DFT results

crystal; space group; functional; remark; result
hexagonal As1 Cu3 P1; P6̄m2; DFT-PBEsol; -; unit-cell volume (5 atoms) 83.96 Å³
ZrMo2Se8; P-3m1; optB88-vdW; -; "volume of the unit cell 320.9 Å³; number of atoms in the cell 11"
orthorhombic In2 Mo1 O9 Zn3; Cmcm; DFT-HSE06; -; "cell volume V 711.6 Å³; number of formula units Z 4"
monoclinic ordered In₀.₅Ga₀.₅Se₀.₇₅Te₀.₂₅; Pm; HSE06+D3; -; "volume of the unit cell 463.6 Å³; number of atoms in the cell 16; volume per atom 28.97 Å³"
monoclinic Co1 Cu6 Ni2 Pt3; C2/m; DFT-HSE06; doubtful; "conventional cell volume 313.9 Å³; number of atoms in the cell 24; volume per atom 13.08 Å³"
Eu3Pd2Sn2; Pbcm; DFT-r2SCAN; -; "cell volume V 734.2 Å³; number of atoms in the cell 28"
rhombohedral Co1 Ni5 Pt1; R3m; EAM (force field); -; "volume of the conventional unit cell (hexagonal axes) 240.8 Å³; number of formula units Z 3"
monoclinic P2 Se1; P2₁/m; r2SCAN+rVV10; -; "unit-cell volume 127.5 Å³; number of atoms in the cell 6"